- MoSeS (space group P-6m2), F_S: r²SCAN+rVV10 with HSE06 band edges unpaired electrons (charge +1) 0.00, unpaired electrons (charge 0) 1
- Ca2Mg3Ga2 (space group C2/m): r²SCAN shear modulus 24.1 GPa, Young's modulus 60.1 GPa, Poisson ratio 0.25, density 2.84 g/cm³, hydrostatic bulk modulus 39.6 GPa, universal anisotropy index 0.72
- Bi14WO24 (space group P1): r²SCAN mean longitudinal polar phonon 43 meV
- OsHBrCl6 (space group P1): r²SCAN+rVV10 electron mass within layers 2.7 m_e, electron density of states mass 4.5 m_e, effective density of conduction states at 300 K 2.4e+20 per cm³, distance to the next conduction band of its spin 0.34 eV, hole mass 3.1 m_e, hole mass within layers 2.1 m_e
- Au5Al3 (space group P4/mmm): r²SCAN-L density of states within about 0.2 eV of the Fermi level 0.232 states/eV per atom
- (100)-oriented MgFeAlO4 surface (space group P4122), outermost layer half a plane of Fe, subsurface 2 O: r²SCAN+U outer atoms move out from slab middle (Fe) -0.24 Å
- Cs4UGe8O20 (space group P21/c): r²SCAN+U energy above hull 0.0 meV/atom, density 4.85 g/cm³
- Yb2Zn(SO4)2(TeO3)2 (space group P-1): r²SCAN elastic constant (C11) 135 GPa, elastic constant (C12) 28.1 GPa, elastic constant (C13) 36.4 GPa, elastic constant (C22) 72.8 GPa, elastic constant (C23) 23.3 GPa, elastic constant (C33) 57.5 GPa